Calculations on positive charge carriers (holes) in HgGeSe in Pmn21 with r2SCAN+SOC (remark: The undoped crystal's own electrons and holes change the coefficient by 10 μV/K or more up to 10¹⁹ per cm³ at 600 K and up to 10²⁰ at 900 K, and the second set's often at heavier doping and lower temperature too. Those values, of which some even have their sign reversed, hang on the gap, and on giving electrons and holes the same relaxation time. r2SCAN usually makes a gap too narrow. HSE06 gives these bands a gap of 0.45 eV) yield a Seebeck coefficient at 900 K and a carrier concentration of 1e+18 cm⁻³ of -91 μV K⁻¹, a Seebeck coefficient at 900 K and a carrier concentration of 1e+19 cm⁻³ of 48 μV K⁻¹, a Seebeck coefficient at 900 K and a carrier concentration of 1e+20 cm⁻³ of 273 μV K⁻¹ and a Seebeck coefficient at 900 K and a carrier concentration of 1e+21 cm⁻³ of 123 μV K⁻¹.